| formula | space group | system | functional | remark | hole mass (harmonic mean over directions) [m_e] |
|---|---|---|---|---|---|
| NaMoGa₂F₆ | Fm3̄m | - | GGA-PBEsol | doubtful | 6.418 |
| manganese hexafluorotitanate | R3̄ | - | GGA-PBEsol | doubtful | 1.576 |
| InGa₆P₄As₃ | R3m | - | r2SCAN meta-GGA | - | 0.219 |
| zinc cyanamide | R3̄m | - | TASK | doubtful | 0.865 |
| Ba2H2O2ClBr | P3m1 | - | r2SCAN meta-GGA | doubtful | 4.220 |
| Pb2ZnO2Cl2 | C2/m | - | r2SCAN+rVV10 | - | 1.042 |
| In₂SiS₂Se | P1̄ | - | r2SCAN+rVV10 | - | 0.724 |
| C4H10N4O2 | P-1 | at 4 GPa | r2SCAN+D3(BJ) | doubtful: the cell isn't fully relaxed | 5.822 |